{"compound": "CuAu-ordered GaAlN2", "method": "MACE-MPA-0+D3(BJ) (machine-learned potential)", "cell volume V [Å³]": 43.65, "number of formula units Z": 1}
{"compound": "BaFe2HfO6", "space_group": "R3", "method": "GGA-PBEsol", "cell volume V (hexagonal axes, 30 atoms) [Å³]": 362.2}
{"compound": "rhombohedral CrNiF6", "space_group": "R-3", "method": "GGA-PBEsol", "cell volume V (hexagonal axes, Z = 3) [Å³]": 272.5}
{"compound": "trigonal V3WTi2C6", "space_group": "P-3m1", "method": "r²SCAN", "cell volume V [Å³]": 114.6, "number of formula units Z": 1}
{"compound": "tetragonal LiNbIrAl", "space_group": "P4/nmm", "method": "optPBE-vdW", "cell volume V [Å³]": 123.1, "number of atoms in the cell": 8}
{"compound": "orthorhombic CoBiS", "space_group": "Pmn2_1", "method": "PET-OMat-S (machine-learned potential)", "cell volume V [Å³]": 110.3, "number of formula units Z": 2, "volume per atom [Å³]": 18.38}
{"compound": "La16Ni7VO24F16", "space_group": "P-1", "method": "r²SCAN+U", "cell volume V (Z = 1) [Å³]": 867.2}
{"compound": "scheelite-type BaWO4", "method": "HSE", "cell volume V (24 atoms) [Å³]": 407.4}
{"compound": "tetragonal GdCr2Ge2", "space_group": "I4/mmm", "method": "r²SCAN", "cell volume V [Å³]": 183.1, "number of formula units Z": 2, "volume per atom [Å³]": 18.31}
{"compound": "orthorhombic Ti2IrSi2", "space_group": "Immm", "method": "HSEsol", "cell volume V [Å³]": 143.2, "number of formula units Z": 2}
{"compound": "trigonal BaCd2P2", "space_group": "P-3m1", "method": "PET-OMat-S (machine-learned potential)", "cell volume V [Å³]": 131.1, "number of atoms in the cell": 5}
{"compound": "NiRh2Pt6", "space_group": "C2/m", "method": "r²SCAN", "cell volume V (18 atoms) [Å³]": 264.1, "volume per atom [Å³]": 14.67}
{"compound": "ScZrRu2", "space_group": "Fm-3m", "method": "DFT-LDA", "cell volume V (16 atoms) [Å³]": 255.0, "volume per atom [Å³]": 15.94}
{"compound": "cubic LaOF", "space_group": "F-43m", "method": "BLYP", "cell volume V [Å³]": 199.6, "number of atoms in the cell": 12}
{"compound": "La2AsTe", "space_group": "P4/mmm", "method": "r²SCAN", "cell volume V [Å³]": 127.8, "number of formula units Z": 1, "volume per atom [Å³]": 31.96}
{"compound": "orthorhombic Rb2(NH2)Cl", "space_group": "Pmc2_1", "method": "r²SCAN+rVV10", "cell volume V (Z = 2) [Å³]": 232.6, "volume per atom [Å³]": 19.38}
{"compound": "orthorhombic TaTe5", "space_group": "Cmcm", "method": "optB86b-vdW", "cell volume V (24 atoms) [Å³]": 736.3, "volume per atom [Å³]": 30.68}
{"compound": "K5AgSe3", "space_group": "P-62m", "method": "GGA-PBEsol", "cell volume V [Å³]": 321.1, "number of atoms in the cell": 9, "volume per atom [Å³]": 35.68}
{"compound": "orthorhombic RhAgCu5Al", "space_group": "Pmm2", "method": "r²SCAN", "cell volume V (Z = 1) [Å³]": 102.6}
{"compound": "monoclinic Gd(OH)S", "space_group": "P2_1/m", "method": "r²SCAN+rVV10", "cell volume V [Å³]": 127.0, "number of formula units Z": 2, "volume per atom [Å³]": 15.87}
{"compound": "Ti8Ru3Ag", "space_group": "P4/mmm", "method": "PET-OMat-S (machine-learned potential)", "cell volume V [Å³]": 190.7, "number of formula units Z": 1}
{"compound": "monoclinic Sc2B3C9", "space_group": "Pm", "method": "GGA-PBE", "cell volume V (Z = 1) [Å³]": 128.5}
{"compound": "Sn3GeSi2", "space_group": "I-4m2", "method": "GFN1-xTB (tight binding)", "cell volume V (Z = 2) [Å³]": 332.8, "volume per atom [Å³]": 27.74}
{"compound": "L12 Fe3Ni", "space_group": "Pm-3m", "method": "r²SCAN", "remark": "doubtful", "cell volume V (Z = 1) [Å³]": 46.53}